Computed values

Formula; Symmetry; Method; Result; expt.
RbPbVO5; C2/c; r²SCAN; "energy above hull 41 meV/atom; cohesive energy 4.71 eV/atom; density 5.54 g/cm³; formation energy with spin-orbit coupling -1.877 eV/atom"; -
triclinic C14H40Si6; P-1; r2SCAN+rVV10; "energy above hull 52 meV/atom; cohesive energy 4.04 eV/atom; density 1.14 g/cm³"; -
tetragonal BaFTe2Y; P4/mmm; r2SCAN+rVV10; "energy above hull 82 meV/atom; cohesive energy 5.05 eV/atom; density 5.29 g/cm³; formation energy with spin-orbit coupling -2.550 eV/atom"; -
tetragonal Br2Cs2K2O; I4/mmm; r2SCAN+rVV10; "energy above hull 0.0 meV/atom; cohesive energy 3.02 eV/atom; density 3.57 g/cm³"; -
FeIn3Ti2O10; P21; r2SCAN+U; "energy above hull 11 meV/atom; density 5.96 g/cm³"; -
monoclinic Cl6CoPt; C2/c; r2SCAN+U+rVV10; "energy above hull 0.0 meV/atom; density 4.29 g/cm³; formation energy with spin-orbit coupling -0.805 eV/atom"; -
monoclinic Ba2H7InO7; C2/c; r²SCAN; "energy above hull 0.0 meV/atom; cohesive energy 4.23 eV/atom; density 4.28 g/cm³"; -
orthorhombic C4H4N2NiO10V4; Cmcm; r2SCAN+rVV10; "energy above hull 118 meV/atom; cohesive energy 5.58 eV/atom; density 3.04 g/cm³"; -
orthorhombic AlS8Ti2V2; Imm2; r²SCAN; "energy above hull 0.0 meV/atom; cohesive energy 4.94 eV/atom; density 3.27 g/cm³"; -
CuScOSe; P2221; r²SCAN; "energy above hull 147 meV/atom; cohesive energy 5.25 eV/atom; density 4.50 g/cm³"; -
monoclinic AtCl2CsCu2; P21/m; r2SCAN+rVV10; "energy above hull 0.0 meV/atom; density 5.33 g/cm³; formation energy with spin-orbit coupling -0.989 eV/atom"; -
ZnCrPuO6; P-31c; r2SCAN+U; "energy above hull 251 meV/atom; density 7.41 g/cm³"; -
monoclinic Cu2O3Ra2; C2/m; r²SCAN; "energy above hull 3 meV/atom; cohesive energy 4.48 eV/atom; density 6.56 g/cm³; formation energy with spin-orbit coupling -1.735 eV/atom"; -
monoclinic ClCuTe2; P21/c; r2SCAN+rVV10; "energy above hull 0.0 meV/atom; cohesive energy 2.98 eV/atom; density 5.40 g/cm³; formation energy with spin-orbit coupling -0.370 eV/atom"; -
rhombohedral BiFeO6Sc2; R3; r2SCAN+U; "energy above hull 98 meV/atom; density 6.08 g/cm³; formation energy with spin-orbit coupling -2.595 eV/atom"; -
Tl2Ba4Cu2HgO10; I4/mmm; r2SCAN+U; "energy above hull 1 meV/atom; density 7.43 g/cm³; formation energy with spin-orbit coupling -1.758 eV/atom"; -
monoclinic SnTe3Th; P21/m; r2SCAN+rVV10; "energy above hull 21 meV/atom; cohesive energy 4.41 eV/atom; density 7.20 g/cm³; formation energy with spin-orbit coupling -0.937 eV/atom"; -
trigonal BiHfO6Ta; P-31c; r²SCAN; "energy above hull 70 meV/atom; cohesive energy 6.55 eV/atom; density 8.93 g/cm³; formation energy with spin-orbit coupling -2.751 eV/atom"; -
monoclinic MnO3Zn; C2/m; r2SCAN+U; "energy above hull 97 meV/atom; density 5.47 g/cm³"; -
monoclinic ordered Ba2AsI0.5Br0.5; P2/m; r2SCAN+rVV10; "energy above hull 7 meV/atom; cohesive energy 4.06 eV/atom; density 4.73 g/cm³; formation energy with spin-orbit coupling -1.814 eV/atom"; -
rhombohedral ordered Na0.375Li0.625Cl; R-3m; r²SCAN; "energy above hull 18 meV/atom; cohesive energy 3.41 eV/atom; density 2.15 g/cm³"; -
rhombohedral CrBr3 (chromic bromide); R-3; r2SCAN+U+rVV10; "energy above hull 0.0 meV/atom; density 4.55 g/cm³"; density 4.68 g/cm³ (hexagonal, 298 K)
trigonal F6InNaSr; P-31c; r²SCAN; "energy above hull 32 meV/atom; cohesive energy 4.50 eV/atom; density 3.94 g/cm³"; -
rhombohedral I6K2LaTl; R3; r2SCAN+rVV10; "energy above hull 66 meV/atom; cohesive energy 3.20 eV/atom; density 4.13 g/cm³; formation energy with spin-orbit coupling -1.454 eV/atom"; -